Calculations on Zn(IO₃)(OH) in #9 with r2SCAN+rVV10 yield an electron effective mass along an axis tilted 16 degrees from [101̄] of 0.95 m₀, a me* at 23° from the (100) plane normal of 2.1 m₀ and a me* along b of 3.9 m₀.